First-principles data

Calculations on TiPd4 (#87) with DFT (r2SCAN) yield a 400–700 nm absorption cross section per volume of a sphere in water in the small-particle limit of 7.8 μm²/μm³ and a 700–1350 nm absorption cross section per volume of a sphere in water in the small-particle limit of 3.2 μm²/μm³.
With r2SCAN+rVV10, we obtain for SmTe3 (Cmcm) a 400–700 nm absorption cross section per volume of a sphere in water in the small-particle limit of 23 μm²/μm³ and a 700–1350 nm absorption cross section per volume of a sphere in water in the small-particle limit of 2.0 μm²/μm³.
Calculations on LaRhPO (#129) with DFT (r2SCAN) yield a 400–700 nm absorption cross section per volume of a sphere in water in the small-particle limit of 12 μm²/μm³ and a 700–1350 nm absorption cross section per volume of a sphere in water in the small-particle limit of 9.9 μm²/μm³.
With DFT (r2SCAN), we obtain for Au5Zn2Al (#55) a 400–700 nm absorption cross section per volume of a sphere in water in the small-particle limit of 16 μm²/μm³ and a 700–1350 nm absorption cross section per volume of a sphere in water in the small-particle limit of 2.8 μm²/μm³.
Calculations on Ni4BiSb12 (#204) with DFT (r2SCAN) yield a 400–700 nm absorption cross section per volume of a sphere in water in the small-particle limit of 11 μm²/μm³ and a 700–1350 nm absorption cross section per volume of a sphere in water in the small-particle limit of 4.0 μm²/μm³.
With DFT (r2SCAN), we obtain for TaCo2Rh (#123) a 400–700 nm absorption cross section per volume of a sphere in water in the small-particle limit of 6.4 μm²/μm³ and a 700–1350 nm absorption cross section per volume of a sphere in water in the small-particle limit of 2.3 μm²/μm³.
Calculations on lanthanum tritelluride (#63) with r2SCAN+rVV10 yield a 400–700 nm absorption cross section per volume of a sphere in water in the small-particle limit of 26 μm²/μm³ and a 700–1350 nm absorption cross section per volume of a sphere in water in the small-particle limit of 1.9 μm²/μm³.
With DFT (r2SCAN), we obtain for Y2RuAlC (#123) a 400–700 nm absorption cross section per volume of a sphere in water in the small-particle limit of 13 μm²/μm³ and a 700–1350 nm absorption cross section per volume of a sphere in water in the small-particle limit of 6.4 μm²/μm³.
With DFT (r2SCAN), we obtain for YSnS (P4/nmm) a 400–700 nm absorption cross section per volume of a sphere in water in the small-particle limit of 19 μm²/μm³ and a 700–1350 nm absorption cross section per volume of a sphere in water in the small-particle limit of 6.3 μm²/μm³.
Calculations on TaNb2C2 (#71) with DFT (r2SCAN) yield a 400–700 nm absorption cross section per volume of a sphere in water in the small-particle limit of 12 μm²/μm³ and a 700–1350 nm absorption cross section per volume of a sphere in water in the small-particle limit of 4.9 μm²/μm³.
Calculations on SrLaGa3 (#63) with DFT (r2SCAN) yield a 400–700 nm absorption cross section per volume of a sphere in water in the small-particle limit of 17 μm²/μm³ and a 700–1350 nm absorption cross section per volume of a sphere in water in the small-particle limit of 6.0 μm²/μm³.
With DFT (r2SCAN), we obtain for La3Ni4Al7 (C2/m) a 400–700 nm absorption cross section per volume of a sphere in water in the small-particle limit of 16 μm²/μm³ and a 700–1350 nm absorption cross section per volume of a sphere in water in the small-particle limit of 4.1 μm²/μm³.
Calculations on V6IrPt (#200) with DFT (r2SCAN) yield a 400–700 nm absorption cross section per volume of a sphere in water in the small-particle limit of 10 μm²/μm³ and a 700–1350 nm absorption cross section per volume of a sphere in water in the small-particle limit of 2.7 μm²/μm³.
With DFT (r2SCAN), we obtain for Y3Rh4Ge4 (#71) a 400–700 nm absorption cross section per volume of a sphere in water in the small-particle limit of 16 μm²/μm³ and a 700–1350 nm absorption cross section per volume of a sphere in water in the small-particle limit of 5.2 μm²/μm³.
With r2SCAN+rVV10, we obtain for Sr2In3Bi3 (#47) a 400–700 nm absorption cross section per volume of a sphere in water in the small-particle limit of 14 μm²/μm³ and a 700–1350 nm absorption cross section per volume of a sphere in water in the small-particle limit of 2.8 μm²/μm³.
Calculations on Ca5Al5Sn (P-6m2) with DFT (r2SCAN) yield a 400–700 nm absorption cross section per volume of a sphere in water in the small-particle limit of 16 μm²/μm³ and a 700–1350 nm absorption cross section per volume of a sphere in water in the small-particle limit of 4.8 μm²/μm³.
With DFT (r2SCAN), we obtain for MnCo (#74) a 400–700 nm absorption cross section per volume of a sphere in water in the small-particle limit of 13 μm²/μm³ and a 700–1350 nm absorption cross section per volume of a sphere in water in the small-particle limit of 7.0 μm²/μm³.
With DFT (r2SCAN), we obtain for Sc3Zn4Ga4 (#71) a 400–700 nm absorption cross section per volume of a sphere in water in the small-particle limit of 13 μm²/μm³ and a 700–1350 nm absorption cross section per volume of a sphere in water in the small-particle limit of 5.4 μm²/μm³.
Calculations on ScCu8Zn4 (#139) with DFT (r2SCAN) yield a 400–700 nm absorption cross section per volume of a sphere in water in the small-particle limit of 19 μm²/μm³ and a 700–1350 nm absorption cross section per volume of a sphere in water in the small-particle limit of 2.6 μm²/μm³.
With DFT (r2SCAN), we obtain for Ta5RuRh4 (P4/mmm) a 400–700 nm absorption cross section per volume of a sphere in water in the small-particle limit of 10 μm²/μm³ and a 700–1350 nm absorption cross section per volume of a sphere in water in the small-particle limit of 6.2 μm²/μm³.
Calculations on Hf6Sn2P (#189) with DFT (r2SCAN) yield a 400–700 nm absorption cross section per volume of a sphere in water in the small-particle limit of 16 μm²/μm³ and a 700–1350 nm absorption cross section per volume of a sphere in water in the small-particle limit of 4.1 μm²/μm³.
Calculations on Ga7Al3 (#12) with DFT (r2SCAN) yield a 400–700 nm absorption cross section per volume of a sphere in water in the small-particle limit of 1.6 μm²/μm³ and a 700–1350 nm absorption cross section per volume of a sphere in water in the small-particle limit of 0.50 μm²/μm³.
Calculations on Zr4RhIr (#97) with DFT (r2SCAN) yield a 400–700 nm absorption cross section per volume of a sphere in water in the small-particle limit of 14 μm²/μm³ and a 700–1350 nm absorption cross section per volume of a sphere in water in the small-particle limit of 4.9 μm²/μm³.
With r2SCAN+rVV10, we obtain for La2NiSb4 (#115) a 400–700 nm absorption cross section per volume of a sphere in water in the small-particle limit of 20 μm²/μm³ and a 700–1350 nm absorption cross section per volume of a sphere in water in the small-particle limit of 5.4 μm²/μm³.